Calculated properties

strontium superoxide (C2/c); DFT (r2SCAN); volume of the unit cell (20 atoms) 247.9 Å³